| Compound | Space group | Theory | Result |
|---|---|---|---|
| RhPd3Pt2 | P4/mmm | r2SCAN meta-GGA | absorptive part of the interband relative permittivity at 0.5 eV 134; absorptive part of the interband relative permittivity at 0.75 eV 79; absorptive part of the interband relative permittivity at 1 eV 51; absorptive part of the interband relative permittivity at 1.25 eV 39; absorptive part of the interband relative permittivity at 1.5 eV 32; absorptive part of the interband relative permittivity at 2 eV 21 |
| Ni4CuAl5 | P4/mmm | r2SCAN meta-GGA | absorptive part of the interband relative permittivity at 3 eV 9.5; absorptive part of the interband relative permittivity at 5 eV 9.1 |
| V2Mo3Al | C2/m | r2SCAN meta-GGA | absorptive part of the interband relative permittivity at 3 eV 24; absorptive part of the interband relative permittivity at 5 eV 13 |
| HfNi7P2 | I4/mmm | r2SCAN meta-GGA | absorptive part of the interband relative permittivity at 3 eV 15; absorptive part of the interband relative permittivity at 5 eV 8.3 |
| Ba2SrSi6 | P6/mmm | r2SCAN meta-GGA | absorptive part of the interband relative permittivity at 3 eV 10; absorptive part of the interband relative permittivity at 5 eV 7.4 |
| MgIrPdZn | Pmmm | r2SCAN meta-GGA | absorptive part of the interband relative permittivity at 0.5 eV 14; absorptive part of the interband relative permittivity at 0.75 eV 18; absorptive part of the interband relative permittivity at 1 eV 18; absorptive part of the interband relative permittivity at 1.25 eV 22; absorptive part of the interband relative permittivity at 1.5 eV 28; absorptive part of the interband relative permittivity at 2 eV 20 |
| Ca5ZnPb3 | P6_3/mcm | r2SCAN meta-GGA | absorptive part of the interband relative permittivity at 0.5 eV 40; absorptive part of the interband relative permittivity at 0.75 eV 15; absorptive part of the interband relative permittivity at 1 eV 15; absorptive part of the interband relative permittivity at 1.25 eV 21; absorptive part of the interband relative permittivity at 1.5 eV 19; absorptive part of the interband relative permittivity at 2 eV 18 |
| Ir3Cu | R-3m | r2SCAN meta-GGA | absorptive part of the interband relative permittivity at 3 eV 16; absorptive part of the interband relative permittivity at 5 eV 7.0 |
| Sc4SeS4 | C2/m | r2SCAN meta-GGA | absorptive part of the interband relative permittivity at 3 eV 2.7; absorptive part of the interband relative permittivity at 5 eV 6.9 |
| Mg5Pt4Cu | P4/mmm | r2SCAN meta-GGA | absorptive part of the interband relative permittivity at 3 eV 8.5; absorptive part of the interband relative permittivity at 5 eV 4.5 |
| Y8GeTe3S3 | R-3m | r2SCAN+rVV10 | absorptive part of the interband relative permittivity at 3 eV 6.1; absorptive part of the interband relative permittivity at 5 eV 6.2 |
| C14 ZrV2 | - | r2SCAN meta-GGA | absorptive part of the interband relative permittivity at 0.5 eV 99; absorptive part of the interband relative permittivity at 0.75 eV 64; absorptive part of the interband relative permittivity at 1 eV 38; absorptive part of the interband relative permittivity at 1.25 eV 32; absorptive part of the interband relative permittivity at 1.5 eV 37; absorptive part of the interband relative permittivity at 2 eV 34 |
| La2YGaO | P4/mmm | r2SCAN meta-GGA | absorptive part of the interband relative permittivity at 0.5 eV 18; absorptive part of the interband relative permittivity at 0.75 eV 31; absorptive part of the interband relative permittivity at 1 eV 25; absorptive part of the interband relative permittivity at 1.25 eV 29; absorptive part of the interband relative permittivity at 1.5 eV 34; absorptive part of the interband relative permittivity at 2 eV 17 |
| Ba2Ag3Zn | Fmmm | r2SCAN meta-GGA | absorptive part of the interband relative permittivity at 3 eV 3.3; absorptive part of the interband relative permittivity at 5 eV 3.2 |
| La2Pd5Ag | I4/mmm | r2SCAN meta-GGA | absorptive part of the interband relative permittivity at 3 eV 14; absorptive part of the interband relative permittivity at 5 eV 11 |
| Ba2NiPdN | P4/mmm | r2SCAN meta-GGA | absorptive part of the interband relative permittivity at 3 eV 8.6; absorptive part of the interband relative permittivity at 5 eV 3.9 |